chalcopyrite MgGeAs2, cobalt-on-germanium substitution (Co(Ge)) by r2SCAN, against HSE06's band edges → donor CTL below the CB minimum 1.25 eV, acceptor ionization energy 0.57 eV, energy separation between the deepest defect level and the nearest band edge 0.66 eV